Q: What does r²SCAN+rVV10 give for BaEuCu$_2$Sb$_2$ [P$\bar{3}$m1]?
A: The magnitude of the Eu spin magnetic moment with spin-orbit coupling is 6.81 Bohr magnetons and the net spin moment μ$_S$ from a spin-orbit calculation is 7.00 μB per formula unit.

Q: What does r²SCAN+U give for KU(BO$_3$)$_2$ [R$\bar{3}$]?
A: The magnitude of the U spin magnetic moment with spin-orbit coupling is 0.84 Bohr magnetons and the net spin moment μ$_S$ from a spin-orbit calculation is 0.93 μB per formula unit.